{"compound": "Ba2SiS4", "space_group": "Pnma", "method": "r2SCAN+rVV10 and r2SCAN", "wavenumber of the most intense infrared band [cm-1]": 542, "band strength A of the most intense IR absorption [km/mol]": 630, "IR intensity summed over all modes [km/mol]": 2821, "largest ω_LO among the polar modes [cm-1]": 577}